DFT results

compound, method, remark, static dielectric constant
melt-quenched amorphous SiBSrOx (Si:B:Sr = 56:24:20), r2SCAN meta-GGA, a learned potential made the glass, 5.815
amorphous Y37Al35Si28 oxynitride with 10% N, r2SCAN meta-GGA, a learned potential made the glass, 11.3
melt-quenched amorphous AlSiBOx (Al:Si:B = 67:21:12), r2SCAN meta-GGA, a learned potential made the glass, 7.38
"melt-quenched amorphous In–Ge–Se (19 at.% In, 26 at.% Ge and 55 at.% Se)", r2SCAN meta-GGA, a learned potential made the glass, 22.026